Computed values

compound & space group & theory & result & measured \\
\hline
PtIn2 & Fm-3m & r2SCAN & orientation-averaged linear expansion coefficient α(300 K) 11.6 10⁻⁶/K; mean αL (300–1000 K) 12.0 10⁻⁶/K; mean linear CTE at 300 K (full QHA) 12.6 10⁻⁶/K; electronic thermal expansion coefficient αel 0.1 10⁻⁶/K; average Gruneisen parameter at 300 K 1.99; rate of pressure rise with temperature at constant volume at 300 K 3.7 MPa/K & - \\
anti-rutile dititanium nitride & - & r2SCAN & orientation-averaged linear expansion coefficient α(300 K) 5.7 10⁻⁶/K; mean αL (300–1000 K) 7.1 10⁻⁶/K; mean linear CTE at 300 K (full QHA) 5.9 10⁻⁶/K; electronic thermal expansion coefficient αel 0.1 10⁻⁶/K; average Gruneisen parameter at 300 K 1.38; rate of pressure rise with temperature at constant volume at 300 K 3.6 MPa/K & - \\
Ga8As7P & F-43m, no. 216 & r2SCAN & orientation-averaged linear expansion coefficient α(300 K) 6.4 10⁻⁶/K; mean αL (300–1000 K) 7.0 10⁻⁶/K; mean linear CTE at 300 K (full QHA) 6.6 10⁻⁶/K; average Gruneisen parameter at 300 K 0.83; rate of pressure rise with temperature at constant volume at 300 K 1.4 MPa/K; ZPE-induced relative change in equilibrium volume 0.39 % of volume & - \\
diiron silicide (Fe2Si) & P-3m1, no. 164 & r2SCAN & orientation-averaged linear expansion coefficient α(300 K) 10.9 10⁻⁶/K; mean αL (300–1000 K) 12.4 10⁻⁶/K; mean linear CTE at 300 K (full QHA) 11.7 10⁻⁶/K; electronic thermal expansion coefficient αel 0.3 10⁻⁶/K; average Gruneisen parameter at 300 K 2.18; rate of pressure rise with temperature at constant volume at 300 K 7.4 MPa/K & - \\
HfTiN2 & P4/mmm, no. 123 & r2SCAN & orientation-averaged linear expansion coefficient α(300 K) 7.0 10⁻⁶/K; mean αL (300–1000 K) 8.3 10⁻⁶/K; mean linear CTE at 300 K (full QHA) 7.3 10⁻⁶/K; electronic thermal expansion coefficient αel 0.1 10⁻⁶/K; average Gruneisen parameter at 300 K 1.90; rate of pressure rise with temperature at constant volume at 300 K 5.8 MPa/K & - \\
cubic niobium carbide & - & r2SCAN & orientation-averaged linear expansion coefficient α(300 K) 6.7 10⁻⁶/K; mean αL (300–1000 K) 7.9 10⁻⁶/K; mean linear CTE at 300 K (full QHA) 7.0 10⁻⁶/K; average Gruneisen parameter at 300 K 2.21; rate of pressure rise with temperature at constant volume at 300 K 6.2 MPa/K; ZPE-induced relative change in equilibrium volume 0.58 % of volume & linear thermal expansion coefficient 6.5 10⁻⁶/K (298 K) \\